{"formula": "AgAlS2", "sg": "R-3m", "xc": "DFT (r2SCAN)", "cell volume V (hexagonal axes, Z = 3) [Å³]": 235.9}
{"formula": "BaO7SrV2", "sg": "C2", "xc": "PET-MAD-S 1.6 (machine-learned potential)", "cell volume V (22 atoms) [Å³]": 379.6}
{"formula": "Cu2O", "sg": "Pn-3m", "xc": "vdW-DF-cx", "cell volume V (Z = 2) [Å³]": 77.21}
{"formula": "CsCuF3", "sg": "P4/mbm", "xc": "DFT (r2SCAN)", "cell volume V [Å³]": 162.6, "number of atoms in the cell": 10}
{"formula": "cubic rubidium cadmium chloride", "xc": "MS1", "cell volume V (5 atoms) [Å³]": 146.1}
{"formula": "La6SSb3Se2", "sg": "C2/m", "xc": "DFT (PBEsol)", "cell volume V (Z = 2) [Å³]": 724.7}
{"formula": "AgAuLi2S2", "sg": "C2/c", "xc": "DFT (PBEsol)", "cell volume V (24 atoms) [Å³]": 439.9}
{"formula": "CeO8U3", "sg": "Cmmm", "xc": "hybrid DFT (HSE06)", "cell volume V [Å³]": 324.2, "number of formula units Z": 2}
{"formula": "tetrafluoroethylene (C2F4)", "sg": "P21/c", "xc": "rev-vdW-DF2", "cell volume V (12 atoms) [Å³]": 155.2, "volume per atom [Å³]": 12.93}
{"formula": "AlAu2", "sg": "Fm-3m", "xc": "MS2", "cell volume V (Z = 4) [Å³]": 218.3}
{"formula": "BaGa(BO3)F2", "sg": "P63/m", "xc": "DFT (r2SCAN)", "cell volume V [Å³]": 198.7, "number of formula units Z": 2, "volume per atom [Å³]": 12.42}
{"formula": "AlCu4Sc5", "sg": "P4/mmm", "xc": "DFT (r2SCAN)", "cell volume V (10 atoms) [Å³]": 174.5}
{"formula": "AgAu5HgPd2", "sg": "P1", "xc": "DFT (PBEsol)", "cell volume V [Å³]": 150.1, "number of formula units Z": 1}
{"formula": "Ca2Cu4SiGe", "sg": "P-3m1", "xc": "DFT (r2SCAN)", "cell volume V [Å³]": 144.6, "number of formula units Z": 1}
{"formula": "Al4Ba2Ca2Ga3In", "sg": "I4mm", "xc": "DFT (r2SCAN)", "cell volume V [Å³]": 632.4, "number of atoms in the cell": 24}
{"formula": "NbRe3", "sg": "Cmmm", "xc": "DFT (PBEsol)", "cell volume V [Å³]": 122.0, "number of atoms in the cell": 8}
{"formula": "CaSSeSn", "sg": "Pmm2", "xc": "DFT (r2SCAN)", "cell volume V (4 atoms) [Å³]": 102.8}
{"formula": "tin disulfide (SnS2)", "sg": "I-42d", "xc": "optB88-vdW", "remark": "doubtful: it relaxed to a cell whose proportions differ from the given one's by over 8%", "cell volume V (Z = 4) [Å³]": 331.9}
{"formula": "Al4As3In2P3", "sg": "P3m1", "xc": "r2SCAN+D3(BJ)", "cell volume V (12 atoms) [Å³]": 276.6}
{"formula": "Sr2MgO2F2", "sg": "I4/mmm", "xc": "DFT (r2SCAN)", "cell volume V [Å³]": 200.8, "number of formula units Z": 2, "volume per atom [Å³]": 14.34}
{"formula": "N3VZn2", "sg": "Cmc21", "xc": "DFT (r2SCAN)", "cell volume V (Z = 4) [Å³]": 275.0}
{"formula": "NbPtTe4", "sg": "P2/m", "xc": "PBE+D3(BJ)", "cell volume V [Å³]": 154.2, "number of atoms in the cell": 6}
{"formula": "Fe2PdPt", "sg": "P3m1", "xc": "PET-OMat-S (machine-learned potential)", "cell volume V (4 atoms) [Å³]": 55.86}
{"formula": "CdCl4Mn", "sg": "C2/m", "xc": "DFT (LDA)", "cell volume V [Å³]": 265.0, "number of atoms in the cell": 12}